tetragonal ordered Zr2.5Ti0.5Sn (I4/mmm, No. 139) was studied in WC (remark: doubtful: it includes the strain energy of another functional's geometry), where its energy of mixing from Ti3Sn and Zr3Sn in the Pm-3m structure equals 17.50 meV/atom.